trigonal ZnPbPAs (space group P3m1) by PET-OMAD-S (machine-learned potential) → unit cell volume 98.80 Å³, number of formula units Z 1, volume per atom 24.70 Å³
AuGaS2 (space group I-42d) by MACE-MPA-0 (machine-learned potential) → unit cell volume 348.8 Å³, number of formula units Z 4
rhombohedral BeMoN₂ (space group R3m) by DFT (r2SCAN) → unit cell volume (hexagonal axes) 105.5 Å³, number of formula units Z 3, volume per atom 8.790 Å³
rhombohedral GeSi₇C₂ (space group R3m) by SevenNet-0 (machine-learned potential) → unit cell volume (hexagonal axes) 486.4 Å³, number of atoms in the cell 30
orthorhombic ZrMoSi (space group Pnma) by DFT-PBEsol → unit cell volume (12 atoms) 198.3 Å³
triclinic Ta₈AgAu₃ (space group P1) by DFT-PBEsol (remark: doubtful: it relaxed to a cell whose proportions differ from the given one's by over 8%) → unit cell volume (Z = 1) 209.1 Å³
double perovskite Ba₂CaMoO₆ by DFT-PBE → unit cell volume 604.6 Å³, number of atoms in the cell 40, volume per atom 15.12 Å³
cubic BaTiO₃ (space group Pm3̄m) by DFT (r2SCAN) → unit cell volume 63.71 Å³, number of formula units Z 1
tetragonal CdMnAl₄Se₈ (space group P4̄) by r²SCAN+rVV10 → unit cell volume (14 atoms) 351.5 Å³
Cu2InGaO4 (space group P-3m1) by DFT-PBE → unit cell volume 102.9 Å³, number of atoms in the cell 8
orthorhombic RbAuO₂ (space group Cmcm) by hybrid DFT (HSE06) → unit cell volume 353.8 Å³, number of formula units Z 4
monoclinic Pb₂Sb₂O₄IBr (space group Pm) by r²SCAN+rVV10 → unit cell volume 231.4 Å³, number of formula units Z 1
tetragonal Ag₃BiTe₄ (space group I4̄2m) by DFT (LDA) → unit cell volume 501.7 Å³, number of atoms in the cell 16, volume per atom 31.36 Å³
Mn2FeGe (space group P4/mmm) by DFT (r2SCAN) (remark: doubtful: it relaxed to a cell whose proportions differ from the given one's by over 8%) → unit cell volume (Z = 1) 51.18 Å³
tetragonal Ta₅Rh (space group P4/mmm) by HSE12 → unit cell volume 103.4 Å³, number of atoms in the cell 6
orthorhombic Mn₃Cu₄P₃ (space group Cmcm) by r²SCAN+rVV10 → unit cell volume 514.0 Å³, number of atoms in the cell 40
CsRbK2ZnSb2 (space group R3m) by PET-OMat-S (machine-learned potential) → unit cell volume (hexagonal axes, Z = 3) 1017 Å³
HfO2 (space group Pa-3) by DFT (r2SCAN) → unit cell volume (12 atoms) 137.4 Å³
rhombohedral ZnSb₂Se (space group R3m) by PBEsol+D3 → unit cell volume (hexagonal axes, Z = 3) 325.1 Å³
monoclinic Li₂MgSnSe₃S (space group Pc) by DFT (r2SCAN) → unit cell volume 398.7 Å³, number of formula units Z 2, volume per atom 24.92 Å³
monoclinic MnFeCo₃Pd₃ (space group C2/m) by MACE-MPA-0 (machine-learned potential) → unit cell volume (Z = 2) 213.4 Å³
tetragonal Fr₂KAsH₂F₄ (space group I4/mmm) by DFT (r2SCAN) → unit cell volume (20 atoms) 402.0 Å³
CaNbO3(OH) (space group Pca21) by DFT (r2SCAN) → unit cell volume 317.2 Å³, number of atoms in the cell 28
HfZrTi2Si4 (space group Pmm2) by DFT-PBEsol → unit cell volume 128.3 Å³, number of formula units Z 1
Ag3Mg2BiO6 (space group C2/m) by optB86b-vdW → unit cell volume 329.0 Å³, number of formula units Z 2
K2MgC2O6 (space group R-3m) by DFT (r2SCAN) → unit cell volume (hexagonal axes) 394.4 Å³, number of atoms in the cell 33
monoclinic SnCdGe₂N₄ (space group Cm) by DFT (LDA) → unit cell volume (Z = 2) 212.8 Å³
monoclinic K₃FeO₃ (space group C2/m) by r²SCAN+U → unit cell volume (Z = 4) 500.4 Å³, volume per atom 17.87 Å³
orthorhombic Ta₂Rh₃Pt₃ (space group Pmmm) by DFT (r2SCAN) → unit cell volume 119.8 Å³, number of formula units Z 1, volume per atom 14.98 Å³
cubic Au₂Ga (space group Fm3̄m) by DFT-PBEsol → unit cell volume 223.4 Å³, number of atoms in the cell 12
Ga3Al3AsP2Sb3 (space group P31m) by PBE+D3(BJ) → unit cell volume (12 atoms) 297.0 Å³
orthorhombic ScPtAl (space group Pnma) by DFT (r2SCAN) → unit cell volume 209.5 Å³, number of atoms in the cell 12